First-principles data

Crystal, Symmetry, Theory, "Volume of the unit cell (hexagonal axes, 12 atoms) [Å³]"
copper aluminum ditelluride, "R3m, No. 160", optB88-vdW, 338.5